First-principles data

trigonal NbCs2F6 in P-3m1, trigonal; r²SCAN; gap slope with pressure: -9.6 meV/GPa; theoretical gap slope with log volume: 0.25 eV; theoretical least direct gap slope with log volume: 0.11 eV; log moment slope with log volume: 0.03; hydrostatic bulk modulus: 25.6 GPa
tetragonal AuCu12Pd3 in P4/mmm, tetragonal; r²SCAN; reflectance (450 nm): 57 %; reflectance (550 nm): 64 %; reflectance (633 nm): 69 %; reflectance (650 nm): 70 %
Li3MnO4 in Pmn21; RS-DDH; theoretical widest gap near the Fermi level: 4.628 eV; theoretical gap between filled and empty levels: 4.628 eV; largest spin moment on one atom: 1.673 μB
hexagonal SnCuSc3Se7 in P63, hexagonal; HSE06; theoretical band gap: 1.69 eV